silver bismuth sulfide (AgBiS2) in Fd-3m by DD-r2SCANH with spin-orbit coupling => computed bandgap 0.86 eV [experimental value: AgBiS2 (phase not stated): band gap 0.9 eV (reflectivity)]
NbMo2Pt in P42/mmc by DFT (PBEsol) => computed bandgap 0.00 eV
In3IBr2 in Cmcm by HSE06 hybrid DFT => computed bandgap 1.31 eV
Hg3P2Cl2 in C2/m by G0W0 with spin-orbit coupling => computed bandgap 1.85 eV
Pt2Be in Pnma by r2SCAN meta-GGA => computed bandgap 0.00 eV
AuAg2Ga in P-6m2 by AM05 => computed bandgap 0.00 eV
(NH4)2Te in Fm-3m by r2SCAN+D4 => computed bandgap 3.17 eV
wurtzite aluminum nitride in P6_3mc, +3% uniaxial strain along [11-20] by HSE06 hybrid DFT => computed bandgap 5.31 eV [experimental value: unstrained AlN (wurtzite, P63mc): band gap 6.2 eV (298 K)]
molybdenum tetraphosphide (MoP4) in C2/c by r2SCAN+rVV10 => computed bandgap 0.00 eV
RbNa2AuS2 in C2/m by HSE06 hybrid DFT => computed bandgap 3.16 eV
NaAgP2S6 in F222 by HSE06 hybrid DFT => computed bandgap 2.76 eV
BaAg2InSn in I4mm by r2SCAN meta-GGA => computed bandgap 0.00 eV